Calculated properties

| Crystal | Space group | Case | Method | Remark | Result |
|---|---|---|---|---|---|
| Na₂ZnAlF₇ weberite | - | hole carriers | r2SCAN+SOC | - | Seebeck coefficient at 300 K (doping 1e+18 per cm³) 668 μV/K; Seebeck coefficient at 300 K (doping 1e+19 per cm³) 470 μV/K; Seebeck coefficient at 300 K (doping 1e+20 per cm³) 276 μV/K; Seebeck coefficient at 300 K (doping 1e+21 per cm³) 107 μV/K |
| Sr₂H₃I | #164 | hole carriers | r2SCAN+SOC | - | Seebeck coefficient at 300 K (doping 1e+18 per cm³) 447 μV/K; Seebeck coefficient at 300 K (doping 1e+19 per cm³) 255 μV/K; Seebeck coefficient at 300 K (doping 1e+20 per cm³) 96 μV/K |
| thorium triselenide (ThSe₃) | #11 | electron carriers | r2SCAN+SOC | - | Seebeck coefficient at 300 K (doping 1e+18 per cm³) -558 μV/K; Seebeck coefficient at 300 K (doping 1e+19 per cm³) -363 μV/K; Seebeck coefficient at 300 K (doping 1e+20 per cm³) -183 μV/K; Seebeck coefficient at 300 K (doping 1e+21 per cm³) -45 μV/K |
| TlAlSe₂ | #140 | electron carriers | r2SCAN+SOC | The undoped crystal's own electrons and holes change the coefficient by 10 μV/K or more up to 10¹⁸ per cm³ at 900 K, and the second set's often at heavier doping and lower temperature too. Those values hang on the gap, and on giving electrons and holes the same relaxation time. r2SCAN usually makes a gap too narrow. HSE06 gives these bands a gap of 0.79 eV | Seebeck coefficient at 300 K (doping 1e+18 per cm³) -350 μV/K; Seebeck coefficient at 300 K (doping 1e+19 per cm³) -166 μV/K; Seebeck coefficient at 300 K (doping 1e+20 per cm³) -53 μV/K |
| Sn₂Sb₂Te₅ | #164 | electron carriers | r2SCAN+SOC | The undoped crystal's own electrons and holes change the coefficient by 10 μV/K or more up to 10²⁰ per cm³ at 300 K, up to 10²⁰ at 600 K and up to 10²¹ at 900 K, and the second set's often at heavier doping and lower temperature too. Those values, of which some even have their sign reversed, hang on the overlap, and on giving electrons and holes the same relaxation time. r2SCAN can close a real gap | Seebeck coefficient at 300 K (doping 1e+18 per cm³) 75 μV/K; Seebeck coefficient at 300 K (doping 1e+19 per cm³) 57 μV/K; Seebeck coefficient at 300 K (doping 1e+20 per cm³) -78 μV/K; Seebeck coefficient at 300 K (doping 1e+21 per cm³) -38 μV/K |
| ZnAl₁₀O₁₆ | #160 | hole carriers | HSE06+SOC | The holes are so heavy that they may hop rather than move in bands, which the calculation assumes | Seebeck coefficient at 300 K (doping 1e+18 per cm³) 757 μV/K; Seebeck coefficient at 300 K (doping 1e+19 per cm³) 559 μV/K; Seebeck coefficient at 300 K (doping 1e+20 per cm³) 360 μV/K; Seebeck coefficient at 300 K (doping 1e+21 per cm³) 161 μV/K |
| Cu₆TaVS₈ | #115 | hole carriers | r2SCAN+SOC | The undoped crystal's own electrons and holes change the coefficient by 10 μV/K or more up to 10¹⁸ per cm³ at 900 K, and the second set's often at heavier doping and lower temperature too. Those values hang on the gap, and on giving electrons and holes the same relaxation time. r2SCAN usually makes a gap too narrow. HSE06 gives these bands a gap of 2.14 eV | Seebeck coefficient at 300 K (doping 1e+18 per cm³) 571 μV/K; Seebeck coefficient at 300 K (doping 1e+19 per cm³) 377 μV/K; Seebeck coefficient at 300 K (doping 1e+20 per cm³) 206 μV/K; Seebeck coefficient at 300 K (doping 1e+21 per cm³) 76 μV/K |
| AgIn₅Se₈ | #111 | hole carriers | HSE06+SOC | - | Seebeck coefficient at 300 K (doping 1e+18 per cm³) 695 μV/K; Seebeck coefficient at 300 K (doping 1e+19 per cm³) 497 μV/K; Seebeck coefficient at 300 K (doping 1e+20 per cm³) 299 μV/K; Seebeck coefficient at 300 K (doping 1e+21 per cm³) 102 μV/K |
| Ba₂Mg₂As₂O | #12 | electron carriers | r2SCAN+SOC | - | Seebeck coefficient at 300 K (doping 1e+18 per cm³) -386 μV/K; Seebeck coefficient at 300 K (doping 1e+19 per cm³) -197 μV/K; Seebeck coefficient at 300 K (doping 1e+20 per cm³) -61 μV/K |
| YBiSe₃ | #11 | hole carriers | r2SCAN+SOC | The undoped crystal's own electrons and holes change the coefficient by 10 μV/K or more up to 10¹⁸ per cm³ at 900 K, and the second set's often at heavier doping and lower temperature too. Those values hang on the gap, and on giving electrons and holes the same relaxation time. r2SCAN usually makes a gap too narrow. HSE06 gives these bands a gap of 1.04 eV | Seebeck coefficient at 300 K (doping 1e+18 per cm³) 484 μV/K; Seebeck coefficient at 300 K (doping 1e+19 per cm³) 287 μV/K; Seebeck coefficient at 300 K (doping 1e+20 per cm³) 106 μV/K; Seebeck coefficient at 300 K (doping 1e+21 per cm³) 43 μV/K |
| calcium ferrite-type CaAl2O4 | Pnma | holes | HSE06+SOC | - | Seebeck coefficient at 300 K (doping 1e+18 per cm³) 616 μV/K; Seebeck coefficient at 300 K (doping 1e+19 per cm³) 418 μV/K; Seebeck coefficient at 300 K (doping 1e+20 per cm³) 228 μV/K; Seebeck coefficient at 300 K (doping 1e+21 per cm³) 86 μV/K |
| pyrochlore lutetium titanate | #227 | electron carriers | HSE06+SOC | - | Seebeck coefficient at 300 K (doping 1e+18 per cm³) -507 μV/K; Seebeck coefficient at 300 K (doping 1e+19 per cm³) -313 μV/K; Seebeck coefficient at 300 K (doping 1e+20 per cm³) -152 μV/K; Seebeck coefficient at 300 K (doping 1e+21 per cm³) -68 μV/K |
| Mg₂ScNbO₆ | #146 | electron carriers | r2SCAN+SOC | - | Seebeck coefficient at 300 K (doping 1e+18 per cm³) -771 μV/K; Seebeck coefficient at 300 K (doping 1e+19 per cm³) -572 μV/K; Seebeck coefficient at 300 K (doping 1e+20 per cm³) -375 μV/K; Seebeck coefficient at 300 K (doping 1e+21 per cm³) -188 μV/K |
| Mg2InSbN4 | Pmn21 | electrons | r2SCAN+SOC | - | Seebeck coefficient at 300 K (doping 1e+18 per cm³) -271 μV/K; Seebeck coefficient at 300 K (doping 1e+19 per cm³) -106 μV/K; Seebeck coefficient at 300 K (doping 1e+20 per cm³) -28 μV/K |
| CaCl2-type platinum(IV) oxide | - | electron carriers | r2SCAN+SOC | The undoped crystal's own electrons and holes change the coefficient by 10 μV/K or more up to 10¹⁸ per cm³ at 600 K and up to 10²⁰ at 900 K, and the second set's often at heavier doping and lower temperature too. Those values hang on the gap, and on giving electrons and holes the same relaxation time. r2SCAN usually makes a gap too narrow. HSE06 gives these bands a gap of 2.04 eV | Seebeck coefficient at 300 K (doping 1e+18 per cm³) -729 μV/K; Seebeck coefficient at 300 K (doping 1e+19 per cm³) -531 μV/K; Seebeck coefficient at 300 K (doping 1e+20 per cm³) -338 μV/K; Seebeck coefficient at 300 K (doping 1e+21 per cm³) -168 μV/K |
| barium tungstate-II | - | hole carriers | HSE06+SOC | The holes are so heavy that they may hop rather than move in bands, which the calculation assumes | Seebeck coefficient at 300 K (doping 1e+18 per cm³) 656 μV/K; Seebeck coefficient at 300 K (doping 1e+19 per cm³) 458 μV/K; Seebeck coefficient at 300 K (doping 1e+20 per cm³) 265 μV/K; Seebeck coefficient at 300 K (doping 1e+21 per cm³) 102 μV/K |
| cobalt arsenic sulfide (CoAsS) | #31 | electron carriers | r2SCAN+SOC | The undoped crystal's own electrons and holes change the coefficient by 10 μV/K or more up to 10¹⁹ per cm³ at 300 K, up to 10²⁰ at 600 K and up to 10²⁰ at 900 K, and the second set's often at heavier doping and lower temperature too. Those values, of which some even have their sign reversed, hang on the gap, and on giving electrons and holes the same relaxation time. r2SCAN usually makes a gap too narrow. HSE06 gives these bands a gap of 0.78 eV | Seebeck coefficient at 300 K (doping 1e+18 per cm³) 46 μV/K; Seebeck coefficient at 300 K (doping 1e+19 per cm³) -143 μV/K; Seebeck coefficient at 300 K (doping 1e+20 per cm³) -158 μV/K; Seebeck coefficient at 300 K (doping 1e+21 per cm³) -51 μV/K |
| SnBrCl | #62 | hole carriers | HSE06+SOC | - | Seebeck coefficient at 300 K (doping 1e+18 per cm³) 664 μV/K; Seebeck coefficient at 300 K (doping 1e+19 per cm³) 466 μV/K; Seebeck coefficient at 300 K (doping 1e+20 per cm³) 272 μV/K; Seebeck coefficient at 300 K (doping 1e+21 per cm³) 103 μV/K |
| Ti(TeO3)2 | P21/c | electrons | HSE06+SOC | - | Seebeck coefficient at 300 K (doping 1e+18 per cm³) -477 μV/K; Seebeck coefficient at 300 K (doping 1e+19 per cm³) -283 μV/K; Seebeck coefficient at 300 K (doping 1e+20 per cm³) -128 μV/K; Seebeck coefficient at 300 K (doping 1e+21 per cm³) -81 μV/K |
| Sr4ZrN4 | P-1 | electrons | HSE06+SOC | - | Seebeck coefficient at 300 K (doping 1e+18 per cm³) -370 μV/K; Seebeck coefficient at 300 K (doping 1e+19 per cm³) -183 μV/K; Seebeck coefficient at 300 K (doping 1e+20 per cm³) -56 μV/K |
| Na2BO2(OH) | Pnma | holes | r2SCAN+SOC | - | Seebeck coefficient at 300 K (doping 1e+18 per cm³) 728 μV/K; Seebeck coefficient at 300 K (doping 1e+19 per cm³) 530 μV/K; Seebeck coefficient at 300 K (doping 1e+20 per cm³) 333 μV/K; Seebeck coefficient at 300 K (doping 1e+21 per cm³) 150 μV/K |
| Sc2S3 | C2/m | holes | HSE06+SOC | - | Seebeck coefficient at 300 K (doping 1e+18 per cm³) 488 μV/K; Seebeck coefficient at 300 K (doping 1e+19 per cm³) 296 μV/K; Seebeck coefficient at 300 K (doping 1e+20 per cm³) 134 μV/K; Seebeck coefficient at 300 K (doping 1e+21 per cm³) 48 μV/K |
| Cu₂InBSe₄ | #82 | hole carriers | r2SCAN+SOC | The undoped crystal's own electrons and holes change the coefficient by 10 μV/K or more up to 10¹⁸ per cm³ at 900 K, and the second set's often at heavier doping and lower temperature too. Those values hang on the gap, and on giving electrons and holes the same relaxation time. r2SCAN usually makes a gap too narrow. HSE06 gives these bands a gap of 1.63 eV | Seebeck coefficient at 300 K (doping 1e+18 per cm³) 604 μV/K; Seebeck coefficient at 300 K (doping 1e+19 per cm³) 408 μV/K; Seebeck coefficient at 300 K (doping 1e+20 per cm³) 226 μV/K; Seebeck coefficient at 300 K (doping 1e+21 per cm³) 100 μV/K |
| WMo₂Se₄S₂ | #156 | hole carriers | HSE06+SOC | - | Seebeck coefficient at 300 K (doping 1e+18 per cm³) 502 μV/K; Seebeck coefficient at 300 K (doping 1e+19 per cm³) 310 μV/K; Seebeck coefficient at 300 K (doping 1e+20 per cm³) 151 μV/K; Seebeck coefficient at 300 K (doping 1e+21 per cm³) 41 μV/K |
| CdC₅ONH₅Cl₂ | #15 | electron carriers | r2SCAN+SOC | - | Seebeck coefficient at 300 K (doping 1e+18 per cm³) -696 μV/K; Seebeck coefficient at 300 K (doping 1e+19 per cm³) -498 μV/K; Seebeck coefficient at 300 K (doping 1e+20 per cm³) -300 μV/K; Seebeck coefficient at 300 K (doping 1e+21 per cm³) -106 μV/K |
| CaSnTeO6 | P-31c | electrons | r2SCAN+SOC | - | Seebeck coefficient at 300 K (doping 1e+18 per cm³) -386 μV/K; Seebeck coefficient at 300 K (doping 1e+19 per cm³) -197 μV/K; Seebeck coefficient at 300 K (doping 1e+20 per cm³) -60 μV/K |
| YAlTiO₅ | #55 | hole carriers | HSE06+SOC | The holes are so heavy that they may hop rather than move in bands, which the calculation assumes | Seebeck coefficient at 300 K (doping 1e+18 per cm³) 761 μV/K; Seebeck coefficient at 300 K (doping 1e+19 per cm³) 563 μV/K; Seebeck coefficient at 300 K (doping 1e+20 per cm³) 366 μV/K; Seebeck coefficient at 300 K (doping 1e+21 per cm³) 174 μV/K |
| Sc2Se3 | R-3 | electrons | r2SCAN+SOC | The undoped crystal's own electrons and holes change the coefficient by 10 μV/K or more up to 10¹⁸ per cm³ at 900 K, and the second set's often at heavier doping and lower temperature too. Those values hang on the gap, and on giving electrons and holes the same relaxation time. r2SCAN usually makes a gap too narrow. HSE06 gives these bands a gap of 1.68 eV | Seebeck coefficient at 300 K (doping 1e+18 per cm³) -688 μV/K; Seebeck coefficient at 300 K (doping 1e+19 per cm³) -489 μV/K; Seebeck coefficient at 300 K (doping 1e+20 per cm³) -290 μV/K; Seebeck coefficient at 300 K (doping 1e+21 per cm³) -91 μV/K |
| BaLaAgO3 | P21/m | electrons | HSE06+SOC | - | Seebeck coefficient at 300 K (doping 1e+18 per cm³) -526 μV/K; Seebeck coefficient at 300 K (doping 1e+19 per cm³) -330 μV/K; Seebeck coefficient at 300 K (doping 1e+20 per cm³) -159 μV/K; Seebeck coefficient at 300 K (doping 1e+21 per cm³) -67 μV/K |
| Zr3Al4C6 | R-3m | electrons | HSE06+SOC | - | Seebeck coefficient at 300 K (doping 1e+20 per cm³) -2 μV/K; Seebeck coefficient at 300 K (doping 1e+21 per cm³) -2 μV/K |
| thallium hexafluoroarsenate (TlAsF₆) | #148 | electron carriers | HSE06+SOC | - | Seebeck coefficient at 300 K (doping 1e+18 per cm³) -569 μV/K; Seebeck coefficient at 300 K (doping 1e+19 per cm³) -372 μV/K; Seebeck coefficient at 300 K (doping 1e+20 per cm³) -185 μV/K; Seebeck coefficient at 300 K (doping 1e+21 per cm³) -56 μV/K |
| KSr(CO3)F | P-6m2 | holes | HSE06+SOC | - | Seebeck coefficient at 300 K (doping 1e+18 per cm³) 662 μV/K; Seebeck coefficient at 300 K (doping 1e+19 per cm³) 464 μV/K; Seebeck coefficient at 300 K (doping 1e+20 per cm³) 266 μV/K; Seebeck coefficient at 300 K (doping 1e+21 per cm³) 79 μV/K |